Computed values

According to MEAM (force field), Ni8Cu (space group No. 139) has a cell volume V of 198.2 Å³ and a number of atoms in the cell of 18.
According to PBEsol, β-Si3N4 (space group No. 176) has a volume of the unit cell of 146.6 Å³ and a number of atoms in the cell of 14.
According to r2SCAN+rVV10, Ba3SrO4 (space group Pm-3m) has a unit-cell volume of 161.0 Å³ and a number of atoms in the cell of 8.
At the HSE06 level, SrTbZn2Ga2 (space group P-3m1) shows a unit cell volume of 137.6 Å³ and a number of atoms in the cell of 6.